Calculated properties

1. tetragonal CaZrNi2Sb2 (space group I-42d): GGA-PBE unit cell volume 491.3 Å³, number of formula units Z 4
2. TaV6 (space group I4/mmm): r2SCAN meta-GGA cell volume (14 atoms) 195.8 Å³
3. rhombohedral HfTa3O6 (space group R-3): r2SCAN meta-GGA volume of the conventional unit cell (hexagonal axes, 60 atoms) 834.0 Å³
4. monoclinic Hf2SnS6 (space group C2/m): SevenNet-0+D3(BJ) (machine-learned potential) cell volume V (18 atoms) 391.0 Å³
5. PbCoSO (space group Cmcm): MACE-MPA-0 (machine-learned potential) unit cell volume 288.6 Å³, number of atoms in the cell 16
6. Ge4STe3 (space group C2/m): GGA-PBEsol volume of the unit cell 382.9 Å³, number of formula units Z 2, volume per atom 23.93 Å³
7. Hg2STe (space group P3m1): GGA-PBEsol unit cell volume 119.7 Å³, number of atoms in the cell 4
8. rock-salt ScSb (space group Fm-3m): PET-OMat-S (machine-learned potential) unit cell volume (8 atoms) 204.7 Å³
9. tetragonal Ag4SnSb (space group P4mm): DFT-LDA cell volume V 116.4 Å³, number of atoms in the cell 6
10. hexagonal Ce2AuZnSi2 (space group P-6m2): SevenNet-0 (machine-learned potential) unit-cell volume 127.9 Å³, number of formula units Z 1
11. orthorhombic Zr3B4 (space group Immm): GGA-PBEsol volume of the conventional unit cell 165.9 Å³, number of atoms in the cell 14
12. tetragonal Li2La2Si3O10 (space group I4/mmm): r2SCAN meta-GGA volume of the unit cell 352.0 Å³, number of atoms in the cell 34